DFT results

r2SCAN+rVV10 predicts that Pm-3m LaPb3(111) on P21/c Ag2SiS3(10-1) has a d_min (film–substrate) of 2.82 Å and an interface dipole (ID) of -0.59 eV.

r2SCAN+rVV10 predicts that P6/mmm LaCu₂(101̄1)/P4mm BaTiO₃(110) has a d_min (film–substrate) of 2.37 Å and an interface dipole (ID) of -0.865 eV.

r2SCAN+rVV10 predicts that P-6m2 NbN(10-10) on R-3m RbErO2(0001) has a d_min (film–substrate) of 3.25 Å and an interface dipole (ID) of 4.11 eV.

r2SCAN+rVV10 predicts that Fm-3m TbTe(100) on F-43m GaAs(110) has a d_min (film–substrate) of 2.76 Å and an interface dipole (ID) of -0.985 eV.

r2SCAN+rVV10 gives Fm-3m Ag(111) on Cmcm MgTi2O5(001) a d_min (film–substrate) of 2.50 Å and an interface dipole (ID) of 1.13 eV.

r2SCAN+rVV10 gives P6̄m2 WC(101̄0)/Fm3̄m SrS(100) a d_min (film–substrate) of 1.84 Å and an interface dipole (ID) of 2.04 eV.

r2SCAN+rVV10 gives P4/mbm Nb₃Si₂(100)/P6₃/mmc MgMoN₂(0001) a d_min (film–substrate) of 2.15 Å and an interface dipole (ID) of 0.39 eV.

r2SCAN+rVV10 gives Pm3̄m YbPd(111)/P6₃mc CdSe(101̄0) a d_min (film–substrate) of 2.65 Å.

r2SCAN+rVV10 gives Pnma PtGe(101)/P6₃/mmc SrCuAs(112̄0) a d_min (film–substrate) of 2.48 Å and an interface dipole (ID) of 1.61 eV.

r2SCAN+rVV10 gives Fm3̄m Au(110)/R3m CsGeI₃(112̄0), lattice match 2 a d_min (film–substrate) of 2.49 Å and an interface dipole (ID) of -0.351 eV.

r2SCAN+rVV10 predicts that Im3̄m Na(110)/P6₃/mmc InSe(0001) has a d_min (film–substrate) of 2.92 Å and an interface dipole (ID) of -1.22 eV.

r2SCAN+rVV10 gives Cmcm YGe3(010) on I41/amd MoB(001) a d_min (film–substrate) of 2.16 Å.

r2SCAN+rVV10 gives Pm3̄m BaMoO₃(110)/Cc BiScO₃(010) a d_min (film–substrate) of 1.99 Å.

r2SCAN+rVV10 predicts that P4/mbm Nb₃Si₂(100)/Pbca PdS₂(001) has a d_min (film–substrate) of 2.10 Å and an interface dipole (ID) of -1.51 eV.

r2SCAN+rVV10 gives Im3̄m Ta(110)/P6₃mc InN(101̄0) a d_min (film–substrate) of 1.96 Å and an interface dipole (ID) of 0.358 eV.

r2SCAN+rVV10 gives Im-3m Nb(110) on P-3m1 Nd2O3(0001) a d_min (film–substrate) of 2.11 Å and an interface dipole (ID) of 2.00 eV.

r2SCAN+rVV10 gives Pnma Ni2Si(001) on F-43m LuNiSb(110) a d_min (film–substrate) of 2.32 Å and an interface dipole (ID) of 0.69 eV.

r2SCAN+rVV10 gives Pm3̄m PrCd(111)/P6₃/mmc SrIn₂P₂(0001) a d_min (film–substrate) of 2.83 Å and an interface dipole (ID) of -1.80 eV.

r2SCAN+rVV10 gives Fm3̄m PrH₂(111)/Pmc2₁ AlGaN₂(010) [wurtzite (10-10)] a d_min (film–substrate) of 1.68 Å and an interface dipole (ID) of -1.42 eV.

r2SCAN+rVV10 predicts that I41md NbAs(001) on Fd-3m Ge(111) has a d_min (film–substrate) of 2.63 Å.

r2SCAN+rVV10 gives R3c BiAlO₃(112̄0)/I4̄2d CuGaS₂(110) a d_min (film–substrate) of 1.84 Å.

r2SCAN+rVV10 predicts that Pm3̄m NdZn(110)/R3̄m BaSiF₆(112̄0) has a d_min (film–substrate) of 2.56 Å and an interface dipole (ID) of 0.72 eV.

r2SCAN+rVV10 gives Cmcm YGe(001)/P3̄1m CaSb₂O₆(101̄2) a d_min (film–substrate) of 2.07 Å and an interface dipole (ID) of -1.02 eV.

r2SCAN+rVV10 predicts that P6/mmm NbAu₂(101̄0)/P1̄ HfZrO₄(110) [baddeleyite (110)] has a d_min (film–substrate) of 2.07 Å and an interface dipole (ID) of 1.13 eV.